- RbLaCu<sub>2</sub>F<sub>8</sub> [I422]: HSE06 max. abs. magnetic moment per Cu atom (within atomic spheres) 0.81 μB
- Li<sub>6</sub>ReO<sub>6</sub> [P-1]: HSE06 max. abs. magnetic moment per Re atom (within atomic spheres) 0.43 μB
- Co<sub>2</sub>(AsO<sub>4</sub>)Cl [P2<sub>1</sub>/m]: HSE06 max. abs. magnetic moment per Co atom (within atomic spheres) 2.61 μB
- NaLiMnO<sub>3</sub> [C2/m]: HSE06 max. abs. magnetic moment per Mn atom (within atomic spheres) 2.66 μB
- Mn<sub>3</sub>Ga<sub>2</sub>O<sub>8</sub> [C2/m]: HSE06 max. abs. magnetic moment per Mn atom (within atomic spheres) 3.28 μB
- KTlV<sub>2</sub>Br<sub>8</sub> [R-3]: HSE06 max. abs. magnetic moment per V atom (within atomic spheres) 1.75 μB
- monoclinic AgMnF4·4H2O [P21/m, #11]: HSE06 max. abs. magnetic moment per Mn atom (within atomic spheres) 3.36 μB
- Cu<sub>3</sub>TiO<sub>4</sub> [P2<sub>1</sub>/c]: HSE06 max. abs. magnetic moment per Cu atom (within atomic spheres) 0.74 μB